Computed values

MgPd2 (Pnma, orthorhombic) by r2SCAN meta-GGA -> absolute ratio of negative- to positive-Grüneisen mode contributions to thermal expansion at 300 K, calculated with r²SCAN 0.00 %, mean linear thermal expansion coefficient at 300 K within the full quasi-harmonic approximation (r2SCAN) 14.9 ppm/K
PmBiO4 (C2/c) by r2SCAN meta-GGA (remark: 4f levels left out) -> energy above the convex hull 8 meV atom⁻¹, volumetric mass density 8.25 g/cm^3, formation enthalpy with spin-orbit coupling -2.090 eV/atom
Ra2BiI (R-3m, rhombohedral) by r2SCAN+rVV10 -> in-plane (ab) electron effective mass 0.41 m₀, electron effective mass along c 0.39 m₀
SrTaO3 (Imma) by r2SCAN meta-GGA -> heat of formation -3.12 eV/atom
LaAlS3 (P2_1/c, monoclinic) by r2SCAN meta-GGA -> occupation n_5d per La atom 1.7, occupation n_4f per La atom 0.2, mean energy of the filled lanthanum 4f states measured from the valence band edge -1.43 eV, occupation n_3p per Al atom 1.6, occupation n_3p per S atom 4.7, mean energy of the filled sulfur 3p states measured from the valence band edge -1.96 eV
Ca2Pd3As2 (C2/m, monoclinic) by r2SCAN meta-GGA -> reflectance at a wavelength of 450 nm 39 %, reflectance at a wavelength of 550 nm 42 %, reflectance at a wavelength of 633 nm 48 %, reflectance at a wavelength of 650 nm 49 %
C12H8Cl2O9Pb2S2 (P-1) by r2SCAN+rVV10 -> density of states effective mass of holes 4.4 m₀, effective valence band density of states (300 K) 2.3e+20 cm⁻³, E(VB) − E(VB−1) 0.07 eV
GeSb2Te4(0001) on Na2Se(111) by r2SCAN+rVV10 -> ideal work of separation 0.254 J m⁻², closest atomic contact across the interface 3.22 Å, interface dipole 0.488 eV